Computed values

- LiNbTe2 (space group P21/m): r2SCAN volume of the conventional unit cell 184.2 Å³, number of atoms in the cell 8, volume per atom 23.02 Å³
- In4P3As (space group Cm): GFN1-xTB (tight binding) volume of the unit cell 430.8 Å³, number of atoms in the cell 16, volume per atom 26.93 Å³